## YbMgCdP₂ (P3m1, no. 156)
r2SCAN meta-GGA results
in-plane (ab) hole effective mass: 3.2 m0
hole effective mass along c: 5.9 m0

## CeCrS₃ (Pnma, no. 62)
r2SCAN meta-GGA results
m_h* along b: 2.3 m0
hole effective mass along c: 46 m0

## CsSrHF₂ (P4/mmm, no. 123)
r2SCAN meta-GGA results
in-plane (ab) hole effective mass: 1.6 m0
hole effective mass along c: 0.48 m0

## BaCaZnSe₃ (Cmcm, no. 63)
r2SCAN+rVV10 results
hole effective mass along the a axis: 0.54 m0
m_h* along b: 1.1 m0
hole effective mass along c: 1.3 m0

## CaGa₂SnO₆ (R3, no. 146)
r2SCAN meta-GGA results
in-plane (ab) hole effective mass: 5.1 m0
hole effective mass along c: 9.7 m0

## TlAlV2O8 (C2/m)
r2SCAN meta-GGA results
hole effective mass at 18° from the normal to the ab plane: 1.2 m0
m_h* along b: 1.2 m0
hole effective mass m_h* at 18° from [100]: 2.8 m0

## Li₂ReH₉ (Cm, no. 8)
r2SCAN meta-GGA results
hole effective mass along c: 3.1 m0
m_h* along b: 7.8 m0
m_h* (⊥ bc plane): 27 m0

## C16H13BrN4O4S (P-1)
r2SCAN+rVV10 results
effective mass of holes in a direction inclined at 10° to [101]: 3.9 m0
hole effective mass at 24° from the b axis: 11 m0
m* of holes at 21° from the normal to (100): 21 m0

## Ta₂Pd₃Se₈ (Pbam, no. 55)
r2SCAN meta-GGA results
m_h* along b: 1.3 m0
hole effective mass along the a axis: 1.7 m0
hole effective mass along c: 1.9 m0

## CsRb₂HgH₅ (I4/mcm, no. 140)
r2SCAN meta-GGA results
in-plane (ab) hole effective mass: 1.7 m0
hole effective mass along c: 0.67 m0

## RbPb₃Br₇ (C2/m, no. 12)
r2SCAN+rVV10 results
m_h* along b: 0.70 m0
effective mass of holes in a direction inclined at 18° to [101]: 1.7 m0
effective mass of holes in a direction inclined at 3° to [101̄]: 2.6 m0

## CsCr₃V₂Se₈ (C2/m, no. 12)
r2SCAN meta-GGA results
effective mass of holes in a direction inclined at 3° to [101̄]: 0.49 m0
m_h* along b: 1.2 m0
hole effective mass at 25° from the normal to the ab plane: 5.5 m0